Task: estimate the hybrid DFT (HSE06) result for langasite-type Ba3Ga3NbSi2O14.
Answer: volume of the conventional unit cell 328.7 Å³ and number of formula units Z 1

Q: What does DFT (r2SCAN) give for antiperovskite Mn3PtN (space group #221)?
A: The volume of the conventional unit cell is 63.55 Å³, the number of atoms in the cell is 5 and the volume per atom is 12.71 Å³.

Task: estimate the MACE-MPA-0 (machine-learned potential) result for Nb2O5 (space group #65).
Answer: volume of the conventional unit cell 202.6 Å³, number of atoms in the cell 14 and volume per atom 14.47 Å³

Q: What does r2SCAN+U give for Li3Ni2NbO6 (space group C2/m)?
A: The volume of the conventional unit cell (24 atoms) is 217.0 Å³.

Q: What does DFT-PBEsol give for TaV3C (space group #62)?
A: The volume of the conventional unit cell is 238.0 Å³ and the number of atoms in the cell is 20.

Q: What does DFT (r2SCAN) give for SrMg3 (space group #194)?
A: The volume of the conventional unit cell is 240.0 Å³, the number of atoms in the cell is 8 and the volume per atom is 29.99 Å³.

Q: What does DFT-PBE give for K2TaSbO6 (space group #225)?
A: The volume of the conventional unit cell is 519.7 Å³ and the number of formula units Z is 4.

Task: estimate the DFT (r2SCAN) result for Ca2FeIrO6 (space group #14).
Answer: volume of the conventional unit cell 226.4 Å³ and number of atoms in the cell 20

Q: What does DFT-PBEsol give for ordered SnSi1.5Ge0.5C2 (space group #156)?
A: The volume of the conventional unit cell is 143.9 Å³ and the number of atoms in the cell is 10.

Q: What does r2SCAN+rVV10 give for CmTeCl (space group #129)?
A: The volume of the conventional unit cell (6 atoms) is 157.8 Å³ and the volume per atom is 26.30 Å³.

Task: estimate the SevenNet-0 (machine-learned potential) result for glaserite-type K3LuV2O8.
Answer: volume of the conventional unit cell 233.6 Å³ and number of atoms in the cell 14

Q: What does SevenNet-l3i5 (machine-learned potential) give for orthorhombic WP?
A: The volume of the conventional unit cell (Z = 4) is 117.8 Å³.

Q: What does MACE-MPA-0 (machine-learned potential) give for Cu2HgSnTe3Se (space group #8)?
A: The volume of the conventional unit cell is 477.5 Å³, the number of atoms in the cell is 16 and the volume per atom is 29.84 Å³.

Q: What does DFT (r2SCAN) give for Li2CaSc3Al4 (space group #123)?
A: The volume of the conventional unit cell (Z = 1) is 205.4 Å³.

Task: estimate the DFT (r2SCAN) result for Fe6AlInC2 (space group #225) (remark: doubtful).
Answer: volume of the conventional unit cell 456.7 Å³, number of formula units Z 4 and volume per atom 11.42 Å³

Q: What does DFT (LDA) give for Cu6GeAs (space group #225)?
A: The volume of the conventional unit cell (32 atoms) is 383.7 Å³ and the volume per atom is 11.99 Å³.

Q: What does DFT-PBEsol give for Ga4Al2AsSb5 (space group C2)?
A: The volume of the conventional unit cell (24 atoms) is 664.5 Å³ and the volume per atom is 27.69 Å³.

Q: What does BEEF-vdW give for VHfCN (space group P4/nmm)?
A: The volume of the conventional unit cell is 85.65 Å³ and the number of formula units Z is 2.

Task: estimate the DFT-PBEsol result for TlHfS2F (space group #11).
Answer: volume of the conventional unit cell 230.3 Å³, number of formula units Z 2 and volume per atom 23.03 Å³

Q: What does DFT (r2SCAN) give for YPtF7 (space group #14)?
A: The volume of the conventional unit cell (Z = 4) is 502.6 Å³.

Task: estimate the DFT (r2SCAN) result for Re4As6Se3 (space group #160).
Answer: volume of the conventional unit cell (hexagonal axes) 758.2 Å³ and number of formula units Z 3

Task: estimate the r2SCAN+rVV10 result for Rb2Pt3CmS6 (space group #69).
Answer: volume of the conventional unit cell (96 atoms) 2371 Å³

Task: estimate the DFT-PBEsol result for YLu3Zn4P4O4 (space group Pm).
Answer: volume of the conventional unit cell (Z = 1) 249.7 Å³

Task: estimate the DFT (r2SCAN) result for BaCeW2N6 (space group Amm2).
Answer: volume of the conventional unit cell (Z = 2) 281.2 Å³